First-principles data

With r²SCAN and r²SCAN+rVV10, we obtain for ZrGeF<sub>6</sub> (No. 13) a highest polar longitudinal frequency of 615 cm-1.
With HSE, we obtain for Co<sub>2</sub>RhIr<sub>2</sub> (No. 63) (remark: doubtful: the cell isn't fully relaxed) a net moment of 1.03 μB per atom.
With GGA-PBEsol, we obtain for TlCu3O2 (P2) (at 5 GPa) a volume of 14.3 Å³ per atom.
With r²SCAN, we obtain for Fe<sub>4</sub>TaZr<sub>5</sub> (No. 123) a sizes of spin moments (with spin-orbit coupling, Fe) of 1.57 μB.
With HSE, we obtain for ScNbSnC (P63mc) a theoretical band gap of 0.00 eV.
Calculations on KAlO2 (P63/mmc) with HISS yield a theoretical smallest direct gap of 7.447 eV.
With r²SCAN, we obtain for Mg14MnGa (Amm2) a nearest neighbours (Mg–Ga) of 3.00 Å, a nearest neighbours (Mg–Mn) of 3.00 Å and a nearest neighbours (Mg–Mg) of 3.04 Å.
With r²SCAN+U+rVV10, we obtain for Pb2MnBr6 (C2/m) an exfoliation energy of 14.8 meV/Å², an exfoliation energy of 78 meV/atom and an exfoliation energy without relaxing the layer of 23.5 meV/Å².
With GGA-PBEsol, we obtain for CsNaPtAs2 (Cmcm) a hole mass (harmonic mean over directions) of 0.414 m_e, a shear modulus (Hill average) of 15.12 GPa, a Young's modulus (Hill average) of 37.89 GPa, a Poisson's ratio (Hill average) of 0.253 and a longitudinal speed of sound in a polycrystal of 2.702 km/s.
Calculations on ZnNiCrO<sub>9</sub>P<sub>2</sub> (No. 62) with HSE yield a theoretical least direct gap of 2.46 eV.
Calculations on CuSr<sub>2</sub>AsP (No. 59) with r²SCAN+rVV10 yield a field gradient Vzz (P) of -2.71 ×10²¹ V/m² and a field gradient's asymmetry (P) of 0.64.
With r²SCAN+U, we obtain for TiNiF<sub>6</sub> (No. 225) a field gradient Vzz (Ni) of 0.00 ×10²¹ V/m², a field gradient Vzz (Ti) of -0.009 ×10²¹ V/m², a field gradient's asymmetry (Ti) of 0.00, a quadrupole coupling size (Ti) of 0.052 MHz, a highest NQR line (Ti) of 0.011 MHz and a field gradient Vzz (F) of 10.5 ×10²¹ V/m².